Formula	Space group	System	Theory	Result
Mg3MnTe4	Pmn2_1	temperature: 300 K	r²SCAN+rVV10	lattice thermal conductivity 8.8 W/(m K); isotopically pure lattice thermal conductivity 9.1 W/(m K); lattice thermal conductivity in 100 nm grains 4.0 W/(m K); lattice thermal diffusivity 7.4 mm²/s; isochoric heat capacity 1.19 MJ/(m³ K); heat capacity weighted anharmonic linewidth percent of frequency 1.1
Al6NAsSb4	C2	Se at the Sb position (site 1 of 4), 1/16 substitution	AM05	computed gap between filled and empty levels 0.000 eV
KLiUBr6	P-31c	-	HSE06	computed least direct gap 3.14 eV
V3Sb2	C2/m	-	r2SCAN	Curie temperature 651 K; mean field temperature 1350 K; Curie Weiss temperature -1630 K; magnon bandwidth 698 meV